Simulation summary

ordered Ba₀.₅Sr₀.₅ZnSi (space group P-3m1, #164) / DFT (r2SCAN) / magnitude of C_Q(Sr): 9.63 MHz / highest Sr NQR frequency: 1.61 MHz / principal component of the electric field gradient at the zinc site: 11.6 ×10²¹ V/m² / EFG asymmetry parameter η at the Zn site: 0.00 / magnitude of C_Q(Zn): 34.1 MHz / highest Zn NQR frequency: 10.2 MHz
MnSbS₃ (space group Pnma, #62) / r²SCAN+rVV10 / magnitude of C_Q(Sb): 273 MHz / highest Sb NQR frequency: 81.0 MHz
LaNbRh₂Bi₂ (space group Pmn2₁, #31) / DFT (r2SCAN) / magnitude of C_Q(Nb): 11.9 MHz / highest Nb NQR frequency: 1.99 MHz
LaZn₂Al (space group Cmcm, #63) / DFT (r2SCAN) / magnitude of C_Q(Zn): 6.66 MHz / highest Zn NQR frequency: 1.99 MHz / principal component of the electric field gradient at the aluminum site: -1.10 ×10²¹ V/m² / EFG asymmetry parameter η at the Al site: 0.42 / magnitude of C_Q(Al): 3.89 MHz / highest Al NQR frequency: 1.13 MHz
SrPd₂Al₉ (space group I4₁/amd, #141) / DFT (r2SCAN) / magnitude of C_Q(Pd): 26.5 MHz / highest Pd NQR frequency: 7.18 MHz
double perovskite NaLaMgTeO₆ / DFT (r2SCAN) / magnitude of C_Q(La): 40.8 MHz / highest La NQR frequency: 8.74 MHz / principal component of the electric field gradient at the magnesium site: -0.198 ×10²¹ V/m² / EFG asymmetry parameter η at the Mg site: 0.67 / magnitude of C_Q(Mg): 0.955 MHz / highest Mg NQR frequency: 0.267 MHz
CaEu₂(BO₃)₂ (space group C2/m, #12) / DFT (r2SCAN) / magnitude of C_Q(Eu): 171 MHz / highest Eu NQR frequency: 51.2 MHz / principal component of the electric field gradient at the boron site: 2.66 ×10²¹ V/m² / EFG asymmetry parameter η at the B site: 0.11 / magnitude of C_Q(B): 2.61 MHz / highest B NQR frequency: 1.31 MHz
CsSbS₆ (space group P2₁/c, #14) / r²SCAN+rVV10 / magnitude of C_Q(Sb): 357 MHz / highest Sb NQR frequency: 107 MHz
Nb₂PtAl₃ (space group P6₃/mmc, #194) / DFT (r2SCAN) / magnitude of C_Q(Al): 3.25 MHz / highest Al NQR frequency: 0.959 MHz
ZrTa₂Nb (space group P4/mmm, #123) / DFT (r2SCAN) / magnitude of C_Q(Ta): 283 MHz / highest Ta NQR frequency: 60.7 MHz / principal component of the electric field gradient at the niobium site: 5.55 ×10²¹ V/m² / EFG asymmetry parameter η at the Nb site: 0.00 / magnitude of C_Q(Nb): 43.0 MHz / highest Nb NQR frequency: 7.16 MHz
MgAu₈In₂ (space group Immm, #71) / DFT (r2SCAN) / magnitude of C_Q(In): 134 MHz / highest In NQR frequency: 22.3 MHz
TiCoGa (space group P-62m, #189) / DFT (r2SCAN) / magnitude of C_Q(Ga): 25.7 MHz / highest Ga NQR frequency: 13.0 MHz
HgGa2I2 (space group R-3m) / r²SCAN+rVV10 / magnitude of C_Q(I): 205 MHz / highest I NQR frequency: 61.6 MHz
Rb₃Sc₃PaS₈ (space group R-3m, #166) / r²SCAN+rVV10 / magnitude of C_Q(Sc): 2.89 MHz / highest Sc NQR frequency: 0.591 MHz
C₁₆H₁₈BrNO₄ (space group P2₁, #4) / r²SCAN+rVV10 / magnitude of C_Q(Br): 537 MHz / highest Br NQR frequency: 269 MHz
Ti₂GeO₆ (space group P4₂/mnm, #136) / DFT (r2SCAN) / magnitude of C_Q(Ge): 19.3 MHz / highest Ge NQR frequency: 3.19 MHz
KNa₃MoO₅ (space group C2/m, #12) / DFT (r2SCAN) / magnitude of C_Q(Mo): 7.85 MHz / highest Mo NQR frequency: 2.35 MHz
LaScO₃ (space group R-3c, #167) / DFT (r2SCAN) / magnitude of C_Q(Sc): 7.96 MHz / highest Sc NQR frequency: 1.71 MHz / principal component of the electric field gradient at the oxygen site: 2.34 ×10²¹ V/m² / EFG asymmetry parameter η at the O site: 0.45 / magnitude of C_Q(O): 1.45 MHz / highest O NQR frequency: 0.419 MHz
C6H14Mn2N2O10P2 (space group P21/c) / r²SCAN+rVV10 / magnitude of C_Q(Mn): 23.8 MHz / highest Mn NQR frequency: 6.62 MHz / principal component of the electric field gradient at the phosphorus site: -1.33 ×10²¹ V/m² / EFG asymmetry parameter η at the P site: 0.96
CaNiGe₂O₆ (space group P2₁/c, #14) / r²SCAN+U / magnitude of C_Q(Ni): 16.7 MHz / highest Ni NQR frequency: 8.94 MHz
BaLaCdTaO₆ (space group Cm, #8) / DFT (r2SCAN) / magnitude of C_Q(Ta): 296 MHz / highest Ta NQR frequency: 62.6 MHz
GdNi₂GeSi (space group I4mm, #107) / DFT (r2SCAN) / magnitude of C_Q(Ni): 1.29 MHz / highest Ni NQR frequency: 0.702 MHz / principal component of the electric field gradient at the germanium site: 6.24 ×10²¹ V/m² / EFG asymmetry parameter η at the Ge site: 0.00 / magnitude of C_Q(Ge): 29.6 MHz / highest Ge NQR frequency: 4.93 MHz
Hg3O2Cl2 (space group P21/c) / DFT (r2SCAN) / magnitude of C_Q(Cl): 10.8 MHz / highest Cl NQR frequency: 6.19 MHz
ordered TaGa₀.₅Al₀.₅ (space group Cmcm, #63) / DFT (r2SCAN) / magnitude of C_Q(Ga): 26.5 MHz / highest Ga NQR frequency: 14.3 MHz / principal component of the electric field gradient at the aluminum site: 0.69 ×10²¹ V/m² / EFG asymmetry parameter η at the Al site: 0.58 / magnitude of C_Q(Al): 2.46 MHz / highest Al NQR frequency: 0.696 MHz
CaCuSeF (space group P4/nmm, #129) / DFT (r2SCAN) / magnitude of C_Q(Cu): 2.59 MHz / highest Cu NQR frequency: 1.30 MHz / principal component of the electric field gradient at the selenium site: 3.31 ×10²¹ V/m² / EFG asymmetry parameter η at the Se site: 0.00 / principal component of the electric field gradient at the fluorine site: 0.66 ×10²¹ V/m² / EFG asymmetry parameter η at the F site: 0.00
K2CaCu2Br6 (space group C2/m) / r²SCAN+rVV10 / magnitude of C_Q(Ca): 0.799 MHz / highest Ca NQR frequency: 0.155 MHz / principal component of the electric field gradient at the copper site: 10.1 ×10²¹ V/m² / EFG asymmetry parameter η at the Cu site: 0.04 / magnitude of C_Q(Cu): 54.0 MHz / highest Cu NQR frequency: 27.0 MHz
PdPt2Bi2 (space group R-3m) / DFT (r2SCAN) / magnitude of C_Q(Bi): 150 MHz / highest Bi NQR frequency: 25.0 MHz
CsHfHTe₂ (space group P2₁/m, #11) / r²SCAN+rVV10 / magnitude of C_Q(Hf): 1680 MHz / highest Hf NQR frequency: 359 MHz / principal component of the electric field gradient at the hydrogen site: 0.80 ×10²¹ V/m² / EFG asymmetry parameter η at the H site: 0.15 / magnitude of C_Q(H): 0.055 MHz / highest H NQR frequency: 0.043 MHz
C₂₀H₂₈Na₂O₂₆Zn (space group C2/m, #12) / r²SCAN+rVV10 / magnitude of C_Q(Zn): 1.38 MHz / highest Zn NQR frequency: 0.410 MHz
Sr₂YbCu₂O₄Cl₂ (space group I4/mmm, #139) / r²SCAN+U / magnitude of C_Q(Cu): 18.9 MHz / highest Cu NQR frequency: 9.45 MHz / principal component of the electric field gradient at the oxygen site: 7.98 ×10²¹ V/m² / EFG asymmetry parameter η at the O site: 0.19 / magnitude of C_Q(O): 4.94 MHz / highest O NQR frequency: 1.47 MHz
SrRu₂Sn₃ (space group Cmcm, #63) / DFT (r2SCAN) / magnitude of C_Q(Ru): 33.0 MHz / highest Ru NQR frequency: 8.88 MHz
BaLaRh₂In₄ (space group Amm2, #38) / DFT (r2SCAN) / magnitude of C_Q(La): 31.6 MHz / highest La NQR frequency: 6.67 MHz